compound & space group & case & theory & result & observed \\
\hline
spinel ZnFe$_2$O$_4$ & Fd-3m & - & HSEsol & heat of formation -1.7 eV per atom & formation enthalpy -1.7457 eV/atom (298 K) \\
Ga$_5$N$_2$As$_2$Sb & R3m & -1% biaxial strain in the (0001) plane & DFT-r2SCAN & unit-cell parameter a 3.715 Å; c lattice constant 47.02 Å; mass density 5.745 g/cc; average nearest-neighbor distance ⟨d$_{NN}$⟩ 2.172 Å; smallest first-neighbour distance of arsenic 2.344 Å; d$_{max}$ from As to its first coordination shell 2.471 Å & - \\